Simulation summary

## Co2Ni2PdPt3 in No. 99
RPBE results
remark: another spin order may be lower
net magnetic moment: 6.83 μB/formula unit

## Ag3BiHf20Sn12 in No. 162
r2SCAN meta-GGA results
total spin moment per formula unit: 0.00 μB

## CsMoO3 in P21/m
TASK results
remark: another spin order may be lower
net moment: 1.0 μB/formula unit

## CsGaPo2 in No. 15
r²SCAN+rVV10 results
total magnetic moment per formula unit: 0.00 μB

## LaO6SbSn in No. 149
r2SCAN meta-GGA results
total magnetic moment: 0.00 μB per formula unit

## Ba2Br2Cu2O11Te4 in No. 2
r²SCAN+U results
magnetic moment: 0.00 μB/formula unit

## SmFeO3 in R3c
r²SCAN+U results
remark: 4f moments left out
magnetic moment: 0.00 μB/formula unit

## Cl6InLi3 in No. 5
r2SCAN meta-GGA results
total magnetic moment: 0.00 μB/formula unit